Simulation summary

Crystal	Space group	Case	Method	Remark	Result
orthorhombic Na2BeSi2O6	Fdd2, orthorhombic	-	r2SCAN meta-GGA	-	mean atoms-in-molecules (AIM) basin volume for Na 8.4 Å3; mean atoms-in-molecules (AIM) basin volume for Be 1.4 Å3; mean atoms-in-molecules (AIM) basin volume for Si 2.8 Å3; mean atoms-in-molecules (AIM) basin volume for O 17.1 Å3
MgNiO2	R-3m	temperature: 300, grain: 20, mass of: Mg, mass: 58.7	Boltzmann equation in r2SCAN+U, with Mg's mass set to 58.7	-	mean relative phonon linewidth at room temperature (BTE, r2SCAN+U, one element's mass changed) 1.66 %; fraction of κL due to wave-like tunneling at room temperature from the r2SCAN+U Boltzmann transport equation with one element's atomic mass altered 0.99 %; proportion of heat-carrying phonon scattering caused by 4-phonon interactions at room temperature (Peierls-Boltzmann equation, r2SCAN with a Hubbard U correction, one element assigned a different mass) 5.6 %; phonon mean free path at 50% cumulative lattice thermal conductivity at room temperature (BTE, r2SCAN+U, one element's mass changed) 76.5 nm
NbV6W2	P-3m1	double counting: fixed, bands: r2scan, kelvin: 600	r2SCAN+DMFT at 600 K with a fixed double counting, paramagnetic	-	energy gap from paramagnetic DMFT 0.0 eV; mass enhancement m*/m from DFT+DMFT 1.21; γ per formula unit (DMFT) 33.3 mJ/(mol K²); DMFT long-time local moment along one axis in the paramagnetic state, maximum over sites 0.30 μ_B; largest instantaneous local magnetic moment along one axis from DMFT 1.87 μ_B
triclinic ordered AlSeBr0.25Cl0.25I0.5	P1, triclinic	in the unit cell of Al4Te4BrClI2	r2SCAN+D3(BJ)	doubtful	electron effective mass m* 0.54 m_e